[r²SCAN] Co6GeW (Fm-3m): formation energy = 0.18 eV/atom
[r²SCAN] K2MgO4Si (C222_1): formation energy = -2.66 eV/atom
[r²SCAN] CaCe2Pb3Pt2Rh (Amm2): formation energy = -0.87 eV/atom
[r2SCAN+rVV10] CuI (P3m1): formation energy = -0.18 eV/atom; vs expt.: CuI (F-43m): formation enthalpy -67.8 kJ/mol, or -0.351 eV/atom (298.15 K)
[r2SCANh] AgBSe2 (I-42d): formation energy = -0.16 eV/atom
[revPBE] WCl4 (tungsten(IV) chloride) (C2/m): formation energy = -0.81 eV/atom; vs expt.: formation enthalpy -443.5 kJ/mol
[r²SCAN] hP12-tungsten diboride: formation energy = -0.33 eV/atom
[HSE] InTi3Bi5 (P6/mmm) (remark: doubtful: it includes the strain energy of another functional's geometry): formation energy = -0.16 eV/atom
[r2SCAN+U] BaMo2O14P4 (C2/c): formation energy = -2.58 eV/atom
[SCAN] Sc3GeTe2 (Immm) (remark: doubtful: it includes the strain energy of another functional's geometry): formation energy = -1.19 eV/atom
[r²SCAN] MnNi15Zn4 (P4/mmm): formation energy = -0.12 eV/atom
[GGA-PBEsol] Ga3NAs2 (P3m1): formation energy = -0.12 eV/atom